Simulation summary

Q: What does derived from diffusion Monte Carlo on cohesion (with LDA's fixed nodes) and from the RPA on formation and cohesion (on r2SCAN's orbitals) give for orthorhombic MgSiN2 (Pna21)?
A: The RPA underestimation of the cohesive energy is 0.19 eV/atom.